Ga2SeS (R3m, rhombohedral) by r2SCAN -> magnetic moment 0.00 μB per formula unit
Co3Cu3Sn2 (Pmm2, orthorhombic) by PBEsol (remark: another spin order may be lower) -> magnetic moment 1.81 μB per formula unit
FeAgSnSb (Pmn21, orthorhombic) by r2SCAN (remark: another spin order may be lower) -> magnetic moment 2.49 μB per formula unit
NaCaNdF6 (P3, trigonal) by r2SCAN0 (remark: 4f moments left out) -> magnetic moment 0.00 μB per formula unit
Ta2FeCo3Al2 (P-4m2) by r2SCAN (remark: the magnetic order is undecided) -> magnetic moment 3.00 μB per formula unit
CaAuBi (P63mc, hexagonal) by r2SCAN+rVV10 -> magnetic moment 0.00 μB per formula unit
RuPt6Ni (P4/mmm, tetragonal) by r2SCAN (remark: another spin order may be lower) -> magnetic moment 5.01 μB per formula unit
Li2SrAl2Ge2 (R-3m, rhombohedral) by r2SCAN -> magnetic moment 0.00 μB per formula unit